| formula | symmetry | functional | result |
|---|---|---|---|
| Ag3HgPO4 | C2, no. 5 | HSEsol | cell volume V (18 atoms) 262.8 Å³ |
| 1T-zirconium diselenide | - | r2SCAN | cell volume V (Z = 1) 80.61 Å³ |
| Mg4Cd4S4TeSe3 | I4/mmm, no. 139 | PET-MAD-S 1.6 (machine-learned potential) | cell volume V (32 atoms) 682.6 Å³ |
| HfP2Se6 | P42/m | r2SCAN+rVV10 | cell volume V (Z = 2) 483.7 Å³ |